* Ac2 Co1 Ni1 O6 (space group P4/mmm): r2SCAN+U cell volume (Z = 1) 119.9 Å³
* Nb5 O2 (space group I4/mmm): HSE06+D3(BJ) cell volume 186.3 Å³, number of atoms in the cell 14
* Co1 Fe2 Ge2 Mn1 (space group P3m1): SevenNet-l3i5 (machine-learned potential) cell volume 71.15 Å³, number of formula units Z 1
* ordered AgSn$_{0.5}$Ge$_{0.5}$Te$_2$ (space group Fmm2): PET-OMat-S (machine-learned potential) cell volume (32 atoms) 1081 Å³, volume per atom 33.79 Å³
* Ca1 Rh2 Sc1 (space group P4/mmm): r2SCAN meta-GGA cell volume (4 atoms) 72.16 Å³
* Nb6MnRh (space group I4/mmm): r2SCAN meta-GGA cell volume 270.4 Å³, number of atoms in the cell 16
* Al1 Ir1 Lu1 (space group P$\bar{6}$2m): DFT (PBEsol) cell volume (9 atoms) 161.6 Å³
* Ca2 Ta1 Te4 (space group Immm): r2SCAN meta-GGA cell volume 953.1 Å³, number of formula units Z 4
* Br1 Cl2 K1 Ni1 (space group P4/mmm): r2SCAN+rVV10 cell volume 115.4 Å³, number of atoms in the cell 5
* Ag7 Nb1 (space group Im$\bar{3}$m): PET-MAD-S 1.6 (machine-learned potential) cell volume (16 atoms) 281.0 Å³
* Cs5RbAu4I2 (space group C2/m): MACE-MPA-0 (machine-learned potential) cell volume 1234 Å³, number of formula units Z 2
* Mn1 O1 Zr3 (space group Cmcm): HSE06 hybrid DFT cell volume 320.4 Å³, number of atoms in the cell 20, volume per atom 16.02 Å³
* Zr2Ru3Sb2 (space group R3m): r2SCAN+rVV10 cell volume (hexagonal axes) 383.0 Å³, number of atoms in the cell 21, volume per atom 18.24 Å³
* Ti3FeN (space group Cmcm): DFT (PBEsol) cell volume (20 atoms) 245.3 Å³
* SnS2 (space group I-42d): DFT-LDA cell volume (12 atoms) 299.5 Å³
* Pb3CdSn2Se6 (space group Amm2): WC cell volume (Z = 2) 651.2 Å³